Simulation summary

| compound | symmetry | case | method | result |
|---|---|---|---|---|
| BaVN3 | Cmcm | under an applied pressure of 4 GPa | r2SCAN | near-Fermi-level density of states (DOS, window half-width ≈ 0.2 eV) 0.149 states/eV per atom |
| Ti4PAsBiSb | P2/m | +3% biaxial strain in the (001) plane | HSE06 | near-Fermi-level density of states (DOS, window half-width ≈ 0.2 eV) 0.397 states/eV per atom; E_strain 18.20 meV/atom; half-trace of the in-plane stress tensor (compression negative) 5.034 GPa |
| NbIrCo2 | P4/mmm | (110) plane strained biaxially by +1.6% | PBEsol | near-Fermi-level density of states (DOS, window half-width ≈ 0.2 eV) 0.815 states/eV per atom; Fermi velocity averaged over the Fermi surface 3.219 10⁵ m/s; free-carrier plasma energy averaged over all directions 4.625 eV; direction-averaged resistivity scaling figure of merit (ρ0λ) 9.911 10⁻¹⁶ Ω m²; E_strain 11.31 meV/atom; half-trace of the in-plane stress tensor (compression negative) 8.735 GPa |
| MgAu3 | I4/mmm | - | HISS | near-Fermi-level density of states (DOS, window half-width ≈ 0.2 eV) 0.235 states/eV per atom; Fermi velocity averaged over the Fermi surface 14.65 10⁵ m/s |
| Ti4NiAg | P4/mmm | (110) plane strained biaxially by +1% | r2SCAN | near-Fermi-level density of states (DOS, window half-width ≈ 0.2 eV) 0.682 states/eV per atom; E_strain 1.430 meV/atom; half-trace of the in-plane stress tensor (compression negative) 1.450 GPa |
| Ir5RhSi4 | C2/m | (001) plane strained biaxially by +3.6% | r2SCAN | near-Fermi-level density of states (DOS, window half-width ≈ 0.2 eV) 0.226 states/eV per atom; E_strain 55.16 meV/atom; half-trace of the in-plane stress tensor (compression negative) 16.32 GPa |
| Hf3Ga2 | P4/mbm | - | r2SCAN+SOC | near-Fermi-level density of states (DOS, window half-width ≈ 0.2 eV) 0.994 states/eV per atom |
| Y2Pt3PdSn2 | P3m1 | using the Y2Pt3PdGa2 cell parameters | PBEsol | near-Fermi-level density of states (DOS, window half-width ≈ 0.2 eV) 0.419 states/eV per atom; G_Hill 66.78 GPa; Young's modulus (Voigt–Reuss–Hill average) 180.1 GPa; C11 322.8 GPa; C12 200.4 GPa; C13 138.6 GPa |
| Zr3Pd4In2 | P-3m1 | under an applied pressure of 9 GPa | LDA | near-Fermi-level density of states (DOS, window half-width ≈ 0.2 eV) 0.522 states/eV per atom |
| AgCu6 | R-3m | - | PBEsol | near-Fermi-level density of states (DOS, window half-width ≈ 0.2 eV) 0.308 states/eV per atom |
| Y2Zn6Mg | P-3m1 | - | BLYP | near-Fermi-level density of states (DOS, window half-width ≈ 0.2 eV) 0.711 states/eV per atom |
| TiAg2Al5 | I4/mmm | using the TiCo2Al5 cell parameters | r2SCAN | near-Fermi-level density of states (DOS, window half-width ≈ 0.2 eV) 0.358 states/eV per atom; G_Hill 87.81 GPa; Young's modulus (Voigt–Reuss–Hill average) 232.4 GPa; C11 321.8 GPa; C12 135.1 GPa; C13 200.2 GPa |
| CrPTe3 | C2/m | +2% (001) biaxial strain, out-of-plane dimension fixed | rev-vdW-DF2 | near-Fermi-level density of states (DOS, window half-width ≈ 0.2 eV) 0.389 states/eV per atom; spin polarization ratio near the Fermi energy -3.83 %; maximum site-projected spin moment 2.839 μ_B; E_strain 7.068 meV/atom; half-trace of the in-plane stress tensor (compression negative) 1.995 GPa |
| ZrNbSe4 | I-4m2 | -1.5% uniaxial strain parallel to [001] | r2SCAN | near-Fermi-level density of states (DOS, window half-width ≈ 0.2 eV) 0.459 states/eV per atom; free-carrier plasma energy averaged over all directions 2.624 eV; free-carrier plasma energy in the ab plane 2.955 eV; direction-averaged resistivity scaling figure of merit (ρ0λ) 27.91 10⁻¹⁶ Ω m²; ρλ perpendicular to the c-axis 22.37 10⁻¹⁶ Ω m²; ρ0λ along c 55.27 10⁻¹⁶ Ω m² |
| AuTi2As3 | P-4m2 | - | rSCAN | near-Fermi-level density of states (DOS, window half-width ≈ 0.2 eV) 0.501 states/eV per atom |
| Al4N3P | P3m1 | under an applied pressure of 3 GPa | HSE06 | near-Fermi-level density of states (DOS, window half-width ≈ 0.2 eV) 0.018 states/eV per atom |
| CaAgSb | P-6m2 | - | vdW-DF3-opt2 | near-Fermi-level density of states (DOS, window half-width ≈ 0.2 eV) 0.217 states/eV per atom |
| V2Pb | I4/mmm | - | vdW-DF-C09 | near-Fermi-level density of states (DOS, window half-width ≈ 0.2 eV) 0.679 states/eV per atom; Fermi velocity averaged over the Fermi surface 3.067 10⁵ m/s |
| BaScSn | P4/nmm | (100)-oriented surface, film thickness 9.9 Å | r2SCAN+rVV10 | near-Fermi-level density of states (DOS, window half-width ≈ 0.2 eV) 1.275 states/eV per atom |
| Pd2Au4In3 | - | slab cut parallel to the (001) plane, ~8 Å thick, indexed on the ordered crystal's axes, outermost In replaced by Sn | PBEsol | near-Fermi-level density of states (DOS, window half-width ≈ 0.2 eV) 0.354 states/eV per atom |
| La2NiAlO6 | R-3 | - | PBEsol+U | near-Fermi-level density of states (DOS, window half-width ≈ 0.2 eV) 0.327 states/eV per atom; spin polarization ratio near the Fermi energy 99.90 %; maximum site-projected spin moment 1.434 μ_B |
| YRh2NiB | P4/mmm | - | r2SCAN+rVV10 | near-Fermi-level density of states (DOS, window half-width ≈ 0.2 eV) 0.062 states/eV per atom |
| V3Mo2 | R-3m | - | r2SCAN+SOC | near-Fermi-level density of states (DOS, window half-width ≈ 0.2 eV) 0.816 states/eV per atom |
| CuGeOS | P4/nmm | - | HSE06 | near-Fermi-level density of states (DOS, window half-width ≈ 0.2 eV) 0.234 states/eV per atom |